Simulation summary

Compound & Space group & Method & Result \\
\hline
zinc selenite & Pbca & MS2 & volume of the unit cell (Z = 8) 541.2 Å³; volume per atom 13.53 Å³ \\
DyLi$_{2}$Pb & Fm-3m & MACE-MPA-0 (machine-learned potential) & unit-cell volume (Z = 4) 318.7 Å³ \\